Within r2SCAN meta-GGA, Ga2Te3 (Imm2) is found to have a unit cell volume (Z = 2) of 322.8 Å³.
Within r2SCAN meta-GGA, Cd2PbS2Te (Imm2) is found to have a volume of the conventional unit cell (Z = 2) of 360.8 Å³.
Within r2SCAN meta-GGA, Sr2Y2Sn2S (I4/mmm) is found to have a volume of the unit cell of 458.4 Å³, a number of formula units Z of 2 and a volume per atom of 32.74 Å³.
Within GFN1-xTB (tight binding), Mo2SeS3 (P3m1) (remark: doubtful: it relaxed to a cell whose proportions differ from the given one's by over 8%) is found to have a unit cell volume of 110.7 Å³ and a number of formula units Z of 1.
stannite Cu2CdGeTe4 was studied in r²SCAN+rVV10, where its unit-cell volume equals 450.7 Å³, its number of formula units Z equals 2 and its volume per atom equals 28.17 Å³.
Within SevenNet-l3i5 (machine-learned potential), SnGa2O4 (Ama2) is found to have a unit-cell volume of 438.3 Å³, a number of formula units Z of 4 and a volume per atom of 15.66 Å³.
silver cyanide (AgCN) (R3m) was studied in vdW-DF-C09, where its volume of the unit cell (hexagonal axes) equals 139.3 Å³, its number of atoms in the cell equals 9 and its volume per atom equals 15.48 Å³.
RhCo5 (C2/m) was studied in DFT (PBEsol), where its conventional cell volume equals 132.6 Å³, its number of atoms in the cell equals 12 and its volume per atom equals 11.05 Å³.
Within MACE-MPA-0 (machine-learned potential), Ir2Sb (Fm-3m) is found to have a volume of the conventional unit cell of 220.0 Å³, a number of formula units Z of 4 and a volume per atom of 18.34 Å³.
RhIrO4 (Cmmm) was studied in r2SCAN meta-GGA, where its volume of the conventional unit cell (12 atoms) equals 126.0 Å³.
RbCu2Br3 (Cmcm) was studied in r²SCAN+rVV10, where its cell volume V equals 650.6 Å³ and its number of formula units Z equals 4.
Within BEEF-vdW, Y4GeBiTe2 (P2/m) is found to have a volume of the unit cell (8 atoms) of 236.4 Å³ and a volume per atom of 29.55 Å³.
CuLaO2 (R-3m) was studied in SevenNet-0+D3(BJ) (machine-learned potential) (remark: doubtful: it relaxed to a cell whose proportions differ from the given one's by over 8%), where its unit cell volume (hexagonal axes) equals 154.2 Å³ and its number of atoms in the cell equals 12.
CuPd2Sn (P4/mmm) was studied in PET-OMAD-S (machine-learned potential), where its unit-cell volume equals 60.19 Å³ and its number of atoms in the cell equals 4.
Within optB86b-vdW, SnSiP (P-3m1) is found to have a unit cell volume of 269.2 Å³ and a number of atoms in the cell of 12.
Within r2SCAN meta-GGA, Dy4Te3S4 (C2/m) is found to have a unit cell volume (Z = 2) of 609.4 Å³ and a volume per atom of 27.70 Å³.
Within DFT-LDA, magnesium phosphide (Mg3P2) (Pn-3m) is found to have a volume of the conventional unit cell of 214.3 Å³ and a number of formula units Z of 2.
Within EAM (force field), Ag3PtCu2Al10 (Amm2) is found to have a cell volume of 508.0 Å³ and a number of atoms in the cell of 32.
VMoC (P3m1) was studied in r2SCAN meta-GGA, where its conventional cell volume equals 34.86 Å³ and its number of atoms in the cell equals 3.
Within B3LYP, Ag5SbS4 (Cmc2_1) (remark: it relaxed far from the starting structure) is found to have a cell volume (Z = 4) of 1032 Å³.
Within r2SCAN meta-GGA, IrSnS (P2_1/c) is found to have a unit cell volume (Z = 4) of 226.5 Å³.
Gd4PtHg2Ga (Pmmm) was studied in SevenNet-l3i5 (machine-learned potential), where its cell volume V equals 199.7 Å³, its number of atoms in the cell equals 8 and its volume per atom equals 24.96 Å³.
Within DFT (PBE), BaB2O3F2 (P6_3cm) is found to have a unit cell volume of 180.8 Å³ and a number of atoms in the cell of 16.
Within r2SCAN meta-GGA, LiC (Immm) is found to have a conventional cell volume (8 atoms) of 94.67 Å³.
Y2BiAlO6 (Cmc21) was studied in r2SCAN meta-GGA, where its unit cell volume equals 550.0 Å³ and its number of formula units Z equals 4.
rutile TiO2 (P42/mnm) was studied in DFT (PBEsol), where its unit cell volume (Z = 2) equals 62.11 Å³.
Within HSE06 hybrid DFT, SrNbNO2 (Ima2) is found to have a unit cell volume of 267.2 Å³, a number of atoms in the cell of 20 and a volume per atom of 13.36 Å³.
RbMgH2F (P4/mmm) was studied in CAM-B3LYP, where its cell volume V (5 atoms) equals 68.19 Å³ and its volume per atom equals 13.64 Å³.
aluminum antimonate (AlSbO4) (Cmcm) was studied in r2SCAN meta-GGA, where its cell volume V (24 atoms) equals 276.4 Å³ and its volume per atom equals 11.52 Å³.
Y2AgZn4Ga3 (P-4m2) was studied in PET-OMat-S (machine-learned potential), where its volume of the unit cell equals 188.1 Å³ and its number of formula units Z equals 1.
titanium orthosilicate (TiSiO4) (I4_1/a) was studied in mBEEF, where its cell volume V equals 213.2 Å³, its number of formula units Z equals 4 and its volume per atom equals 8.884 Å³.
BaCaTi2O6 (Pmm2) was studied in rigid-ion Morse (force field) (remark: doubtful: it relaxed to a cell whose proportions differ from the given one's by over 8%), where its volume of the unit cell (10 atoms) equals 121.1 Å³ and its volume per atom equals 12.11 Å³.